When Ti₃V₂N₄ in C2/m is calculated with r²SCAN, the calculated band-gap energy is 0.00 eV.